compound & space group & functional & result \\
\hline
Nb$_3$Mo$_2$Ru & P4/mmm & r²SCAN & E_above_hull 23 meV/atom; E$_{coh}$ per atom 6.36 eV atom⁻¹; total DOS at the Fermi energy 0.75 per eV per atom; bare Sommerfeld coefficient 10.56 mJ/(mol K²); ρ$_{calc}$ 9.65 g cm⁻³ \\
SrPd$_3$Si$_2$ & P6/mmm & r²SCAN & E_above_hull 55 meV/atom; E$_{coh}$ per atom 4.63 eV atom⁻¹; total DOS at the Fermi energy 0.50 per eV per atom; bare Sommerfeld coefficient 7.02 mJ/(mol K²); ρ$_{calc}$ 7.21 g cm⁻³ \\
LaAg$_2$Zn$_5$ & Immm & r²SCAN & E_above_hull 88 meV/atom; E$_{coh}$ per atom 2.31 eV atom⁻¹; total DOS at the Fermi energy 0.46 per eV per atom; bare Sommerfeld coefficient 8.56 mJ/(mol K²); ρ$_{calc}$ 7.53 g cm⁻³ \\
Nb$_2$Fe$_3$Ni & R-3m & r²SCAN & E_above_hull 25 meV/atom; E$_{coh}$ per atom 5.32 eV atom⁻¹; total DOS at the Fermi energy 1.05 per eV per atom; bare Sommerfeld coefficient 14.82 mJ/(mol K²); ρ$_{calc}$ 8.58 g cm⁻³ \\
LaMn$_2$Rh$_3$ & P6/mmm & r²SCAN & E_above_hull 78 meV/atom; E$_{coh}$ per atom 4.93 eV atom⁻¹; total DOS at the Fermi energy 0.61 per eV per atom; bare Sommerfeld coefficient 8.64 mJ/(mol K²); ρ$_{calc}$ 8.78 g cm⁻³ \\
Fe$_2$CoZnN & P4/mmm & r²SCAN & E_above_hull 81 meV/atom; E$_{coh}$ per atom 4.14 eV atom⁻¹; total DOS at the Fermi energy 0.54 per eV per atom; bare Sommerfeld coefficient 6.30 mJ/(mol K²); ρ$_{calc}$ 7.73 g cm⁻³ \\
Cs$_2$PaNpSe$_4$ & P2/m & r2SCAN+rVV10 & E_above_hull 9 meV/atom; E$_{coh}$ per atom 4.69 eV atom⁻¹; total DOS at the Fermi energy 0.34 per eV per atom; bare Sommerfeld coefficient 6.40 mJ/(mol K²); ρ$_{calc}$ 6.61 g cm⁻³; DFT+SOC formation energy -1.649 eV atom⁻¹ \\
Ba₂HfTaS₆ & R3̄m, no. 166 & r²SCAN & E_above_hull 49 meV/atom; E$_{coh}$ per atom 5.52 eV atom⁻¹; total DOS at the Fermi energy 0.09 per eV per atom; bare Sommerfeld coefficient 2.1 mJ/(mol K²); ρ$_{calc}$ 5.65 g cm⁻³; DFT+SOC formation energy -1.906 eV atom⁻¹ \\
Sc2Hf2Zr3 & C2/m & r²SCAN & E_above_hull 72 meV/atom; E$_{coh}$ per atom 5.36 eV atom⁻¹; total DOS at the Fermi energy 0.92 per eV per atom; bare Sommerfeld coefficient 15.26 mJ/(mol K²); ρ$_{calc}$ 7.39 g cm⁻³; DFT+SOC formation energy 0.049 eV atom⁻¹ \\
BaSc(AsO$_4$)$_2$ & C2/m & r²SCAN & E_above_hull 117 meV/atom; E$_{coh}$ per atom 5.04 eV atom⁻¹; total DOS at the Fermi energy 0.36 per eV per atom; bare Sommerfeld coefficient 10.1 mJ/(mol K²); ρ$_{calc}$ 4.10 g cm⁻³ \\
Sr$_2$CoZnN & P4/mmm & r²SCAN & E_above_hull 89 meV/atom; E$_{coh}$ per atom 3.29 eV atom⁻¹; total DOS at the Fermi energy 0.42 per eV per atom; bare Sommerfeld coefficient 4.90 mJ/(mol K²); ρ$_{calc}$ 4.92 g cm⁻³ \\
Zr2Pd2Sn & P4/mbm & r²SCAN & E_above_hull 64 meV/atom; E$_{coh}$ per atom 5.29 eV atom⁻¹; total DOS at the Fermi energy 0.50 per eV per atom; bare Sommerfeld coefficient 5.90 mJ/(mol K²); ρ$_{calc}$ 8.84 g cm⁻³; DFT+SOC formation energy -0.724 eV atom⁻¹ \\
Ni2PtAl & P4/mmm & r²SCAN & E_above_hull 0.0 meV/atom; E$_{coh}$ per atom 5.24 eV atom⁻¹; total DOS at the Fermi energy 0.45 per eV per atom; bare Sommerfeld coefficient 4.20 mJ/(mol K²); ρ$_{calc}$ 11.44 g cm⁻³; DFT+SOC formation energy -0.585 eV atom⁻¹ \\
WNi$_9$Sn$_2$ & P4/mmm & r²SCAN & E_above_hull 33 meV/atom; E$_{coh}$ per atom 4.78 eV atom⁻¹; total DOS at the Fermi energy 0.91 per eV per atom; bare Sommerfeld coefficient 25.7 mJ/(mol K²); ρ$_{calc}$ 10.72 g cm⁻³; DFT+SOC formation energy -0.081 eV atom⁻¹ \\
Sr2ZnRuO6 & I4/m & r²SCAN & E_above_hull 10 meV/atom; E$_{coh}$ per atom 4.91 eV atom⁻¹; total DOS at the Fermi energy 0.45 per eV per atom; bare Sommerfeld coefficient 10.5 mJ/(mol K²); ρ$_{calc}$ 5.95 g cm⁻³ \\
ScNiPt$_2$ & I4/mmm & r²SCAN & E_above_hull 108 meV/atom; E$_{coh}$ per atom 5.84 eV atom⁻¹; total DOS at the Fermi energy 0.69 per eV per atom; bare Sommerfeld coefficient 6.52 mJ/(mol K²); ρ$_{calc}$ 13.63 g cm⁻³; DFT+SOC formation energy -0.811 eV atom⁻¹ \\
CaCo$_2$GeN & Cmcm & r²SCAN & E_above_hull 0.0 meV/atom; E$_{coh}$ per atom 4.55 eV atom⁻¹; total DOS at the Fermi energy 0.32 per eV per atom; bare Sommerfeld coefficient 3.80 mJ/(mol K²); ρ$_{calc}$ 6.01 g cm⁻³ \\
LiPaIr & P4/nmm & r²SCAN & E_above_hull 0.0 meV/atom; E$_{coh}$ per atom 5.73 eV atom⁻¹; total DOS at the Fermi energy 0.49 per eV per atom; bare Sommerfeld coefficient 3.45 mJ/(mol K²); ρ$_{calc}$ 12.33 g cm⁻³; DFT+SOC formation energy -0.719 eV atom⁻¹ \\
CaY5Mg6 & Immm & r²SCAN & E_above_hull 9 meV/atom; E$_{coh}$ per atom 2.85 eV atom⁻¹; total DOS at the Fermi energy 0.81 per eV per atom; bare Sommerfeld coefficient 23.0 mJ/(mol K²); ρ$_{calc}$ 3.08 g cm⁻³ \\
Rb8Ru3O8 & C2/m & r2SCAN+rVV10 & E_above_hull 78 meV/atom; E$_{coh}$ per atom 3.86 eV atom⁻¹; total DOS at the Fermi energy 0.55 per eV per atom; bare Sommerfeld coefficient 24.5 mJ/(mol K²); ρ$_{calc}$ 4.15 g cm⁻³ \\
Ta$_3$Mo$_2$Rh & Cmmm & r²SCAN & E_above_hull 0.0 meV/atom; E$_{coh}$ per atom 7.11 eV atom⁻¹; total DOS at the Fermi energy 0.38 per eV per atom; bare Sommerfeld coefficient 5.34 mJ/(mol K²); ρ$_{calc}$ 14.18 g cm⁻³; DFT+SOC formation energy -0.355 eV atom⁻¹ \\
SrRhGa$_5$ & P4/mmm & r²SCAN & E_above_hull 145 meV/atom; E$_{coh}$ per atom 3.47 eV atom⁻¹; total DOS at the Fermi energy 0.29 per eV per atom; bare Sommerfeld coefficient 4.76 mJ/(mol K²); ρ$_{calc}$ 6.57 g cm⁻³ \\
Fe3PtP4 & Pm & r²SCAN & E_above_hull 162 meV/atom; E$_{coh}$ per atom 4.52 eV atom⁻¹; total DOS at the Fermi energy 0.16 per eV per atom; bare Sommerfeld coefficient 2.96 mJ/(mol K²); ρ$_{calc}$ 8.30 g cm⁻³; DFT+SOC formation energy -0.366 eV atom⁻¹ \\
BaSrCu$_2$ & P-6m2 & r2SCAN+rVV10 & E_above_hull 5 meV/atom; E$_{coh}$ per atom 3.14 eV atom⁻¹; total DOS at the Fermi energy 0.56 per eV per atom; bare Sommerfeld coefficient 5.24 mJ/(mol K²); ρ$_{calc}$ 4.48 g cm⁻³ \\